Simulation summary

compound & symmetry & case & method & remark & result \\
\hline
Be$_{3}$MgC$_{8}$ & Immm & - & r²SCAN+rVV10 & - & highest Γ-point phonon frequency of the simulation cell 2059 cm^-1 \\
Nb2Mn3Ir & P63/mmc & - & r²SCAN & - & worst-axis resistivity scaling figure of merit ρ$_{0}$ × λ 38.3 ×10⁻¹⁶ Ω m² \\
Al$_{3}$ReZr$_{3}$Si$_{2}$ & P-62m & +3% uniaxial strain along [0001] & PET-OMAD-S (machine-learned potential) & - & E$_{strain}$ 7.327 meV per atom; applied uniaxial stress (σ > 0 for tension) 4.580 GPa \\
La$_{2}$O$_{4}$ & C2/m & hydrogen interstitial defect, in equilibrium with the phases into which the crystal would decompose & r²SCAN with HSE06 band edges & - & formation energy at the VBM for charge state +1 -0.39 eV; formation energy at the VBM for charge state -1 2.92 eV \\
Cu$_{3}$Se$_{2}$O$_{6}$Cl$_{2}$ & P-1 & - & r²SCAN & - & elastic modulus c$_{11}$ 155 GPa; elastic modulus c$_{12}$ 25.4 GPa; elastic modulus c$_{13}$ 34.9 GPa; elastic modulus c$_{22}$ 36.0 GPa; elastic modulus c$_{23}$ 18.3 GPa; elastic modulus c$_{33}$ 75.1 GPa \\
RbUO3F & P21/m & - & HSE06 & - & calculated smallest direct band-gap energy E$_{g}$,dir 3.90 eV; calculated electronic band gap E$_{g}$ with SOC included 3.42 eV; calculated smallest direct gap including spin–orbit coupling (SOC) 3.42 eV \\
SnCo$_{4}$U & F-43m & - & r²SCAN & - & volume per atom 14.6 Å³/atom \\
Rh$_{3}$V & Pm-3m & - & r²SCAN & metallic, and in good metals electrons carry most of the heat & electronic thermal conductivity LσT at 300 K (Wiedemann–Franz) 70 W/mK; bulk-to-shear modulus ratio 1.64; v$_{l}$ 6.76 km s⁻¹; shear wave velocity 3.92 km s⁻¹; average sound speed v$_{avg}$ 4.35 km s⁻¹; Debye temp. 544 K; κ$_{L}$,min 1.4 W/mK \\
Mn$_{5}$SiB$_{2}$ & I4/mcm & - & r²SCAN & metallic, and in good metals electrons carry most of the heat & bulk-to-shear modulus ratio 1.22; v$_{l}$ 7.19 km s⁻¹; shear wave velocity 4.50 km s⁻¹; average sound speed v$_{avg}$ 4.96 km s⁻¹; Debye temp. 682 K; κ$_{L}$,min 1.9 W/mK \\
Ca2Ag5Zn2 & P4/mmm & Ga substituting for Zn, 1 in 8 & r²SCAN+SOC & - & DOS near E$_{F}$ (about ±0.4 eV) 0.365 states/eV per atom \\
PdCr & P4/mmm & - & PBEsol & - & DOS near E$_{F}$ (about ±0.4 eV) 1.192 states/eV per atom; Hill shear modulus 95.93 GPa; VRH Young's modulus 235.6 GPa; highest Γ-point phonon frequency of the simulation cell 275.6 cm^-1; maximum local spin moment 2.196 Bohr magnetons; MAE (positive for easy axis) 0.040 meV per atom \\
AlRbSe$_{2}$ & C2/c & - & HSE06 & - & D$_{calc}$ 3.423 g cm⁻³; mean distance to the closest neighbouring atom 2.701 Å; lattice parameter along the a axis 7.914 Å; unit-cell parameter b 12.11 Å; c 6.029 Å; conventional unit cell angle β 114.8 ° \\
Cs$_{2}$Se$_{5}$ & P2$_{1}$2$_{1}$2$_{1}$ & - & r²SCAN+rVV10 & - & energy separation between the two highest valence bands 0.00 eV \\
ZnSiSb$_{2}$ & I-42d & - & HSE06+D3 & - & formation enthalpy 0.03 eV per atom \\
GeS$_{2}$ (germanium disulphide) & I-42d & +1.5% biaxial strain in the (001) plane & HISS & - & lowest ω$_{opt}$(Γ) (< 0 if imaginary) 101.7 cm^-1 \\
beta-trilithium vanadate & - & - & r²SCAN & - & formation enthalpy -2.53 eV per atom \\
C$_{14}$H$_{18}$ & P2$_{1}$/c & - & r²SCAN+rVV10 & - & conduction-band effective mass 1.70 m₀ \\
ZrLaSbO$_{6}$ & P312 & - & HSE06 & - & calculated bandgap energy 5.15 eV \\
CaInO2Cl & C2/m & - & r²SCAN+rVV10 & - & D$_{calc}$ 4.14 g cm⁻³; energy relative to competing phases 48 meV per atom; cohesive energy of the solid 4.79 eV per atom \\
TiRuGe & Ima2 & electrons & r²SCAN with spin–orbit coupling & The undoped crystal's own electrons and holes change the coefficient by 10 μV/K or more up to 10²¹ per cm³ at 300 K, up to 10²¹ at 600 K and up to 10²¹ at 900 K, and the second set's often at heavier doping and lower temperature too. Those values, of which some even have their sign reversed, hang on the overlap, and on giving electrons and holes the same relaxation time. HSE06 gives these bands no gap & thermopower S with 1e+18 carriers/cm³ at 900 K -9 μV/K; thermopower S with 1e+19 carriers/cm³ at 900 K -9 μV/K; thermopower S with 1e+20 carriers/cm³ at 900 K -9 μV/K; thermopower S with 1e+21 carriers/cm³ at 900 K -10 μV/K \\
ordered IrSn$_{0.5}$Si$_{0.5}$ & Pmmn & - & r²SCAN & - & ε$_{2}$^inter(0.5 eV) 25; ε$_{2}$^inter(0.75 eV) 13; ε$_{2}$^inter(1 eV) 14; ε$_{2}$^inter(1.25 eV) 19; ε$_{2}$^inter(1.5 eV) 22; ε$_{2}$^inter(2 eV) 15 \\
CeNaRbO$_{3}$ & P2$_{1}$/m & - & r²SCAN & - & DOS effective mass m$_{d}$* of the conduction band 20 m₀; effective density of states for electrons at T = 300 K 2.2e+21 cm^-3; energy offset of the second conduction band from the first 0.04 eV; effective mass of holes 3.9 m₀; density of states effective mass of holes 7.7 m₀; effective valence band density of states (300 K) 5.4e+20 cm^-3 \\
C26H26S2 & P-1 & at 3 GPa & r²SCAN+D3(BJ) & without LO-TO splitting & highest phonon wavenumber at q = 0 (without LO–TO splitting) 3247 cm^-1 \\
CuBa$_{2}$TeO$_{6}$ & I4/mmm & - & r²SCAN+U & - & energy above the hull (EAH) 7 meV per atom; D$_{calc}$ 6.85 g cm⁻³; ΔE$_{f}$ with SOC -2.082 eV per atom \\
ordered In$_{0.125}$Ga$_{0.375}$Al$_{0.5}$As & Pm & neutral arsenic-on-gallium antisite (site 1 of 3), 32-atom cell, from the pure elements & HSE06 & doubtful: it includes the strain energy of another functional's geometry & E$_{f}$ 2.28 eV \\
InPtTm & P-62m & - & r²SCAN & - & intraband plasma frequency Ω$_{p}$ 4.0 eV; ⟨v_F²⟩^(1/2) 0.44 ×10⁶ m/s; Fermi-level density of states g(E$_{F}$) summed over spin 0.69 per eV per atom; dimensionless electron–phonon coupling (EPC) strength λ 0.52; transport e-ph coupling strength (λ$_{tr}$) 0.53; phonon energy at which the cumulative transport electron-phonon coupling reaches half its total 11 meV \\
CuN$_{2}$H$_{6}$Br & C2/c & - & r²SCAN+rVV10 shifted to the HSE06 gap & - & n$_{b}$(589 nm) 1.72; n(589 nm) nearly ⊥ bc 1.77; n(589 nm) at 3° from c 1.93 \\
Sn$_{3}$MgTe$_{4}$ & Pm-3m & (110) surface plane & r²SCAN+rVV10 & - & E$_{surf}$ 0.38 J/m^2 \\
ScY$_{5}$N$_{6}$ & C2/m & - & r²SCAN with spin–orbit coupling & The undoped crystal's own electrons and holes change the coefficient by 10 μV/K or more up to 10¹⁸ per cm³ at 600 K and up to 10¹⁹ at 900 K, and the second set's often at heavier doping and lower temperature too. Those values, of which some even have their sign reversed, hang on the gap, and on giving electrons and holes the same relaxation time. r2SCAN usually makes a gap too narrow. HSE06 gives these bands a gap of 1.05 eV & 300 K thermoelectric power (TEP) without doping -429 μV/K; 600 K thermoelectric power (TEP) without doping -223 μV/K; 900 K thermoelectric power (TEP) without doping -151 μV/K \\
Ga$_{2}$RhCa$_{3}$ & Pnma & - & r²SCAN & - & average Bader volume of Ca 16.4 Å3; average Bader volume of Rh 31.1 Å3; average Bader volume of Ga 37.3 Å3 \\
NbGe$_{2}$ (niobium digermanide) & Fddd & oxygen interstitial defect & r²SCAN & - & change in total magnetization of the cell upon insertion of one O atom 0.00 Bohr magnetons \\
ZnNiCo$_{2}$ & P4mm & - & r²SCAN & - & largest sphere-integrated spin magnetic moment 2.02 Bohr magnetons \\